Compound	Symmetry	Case	Functional	Result
Pd₉Mn	P4/m	-	r2SCAN meta-GGA	total magnetic moment per atom 0.72 Bohr magnetons per atom
NiIrHf	P2₁/m	-	PBEsol+DMFT	maximum long-time d-shell magnetic moment in the paramagnetic phase 0.108 μB; largest unscreened (instantaneous) d-shell local moment 1.038 μB; effective mass enhancement 1.259
BaSeS₂	P4̄2₁m	electrons	HSE06 + SOC	maximum PF/τ at 300 K with a Seebeck coefficient of at least 100 μV/K in magnitude 3.7 ×10¹⁰ W/(m K² s); maximum PF/τ at 600 K with a Seebeck coefficient of at least 100 μV/K in magnitude 22 ×10¹⁰ W/(m K² s)
V₂O₅	Cc	-	r2SCAN meta-GGA	elastic modulus c11 160 GPa; elastic modulus c12 39.5 GPa; elastic modulus c13 38.1 GPa; elastic modulus c22 46.2 GPa; elastic modulus c23 1.5 GPa; elastic modulus c33 53.2 GPa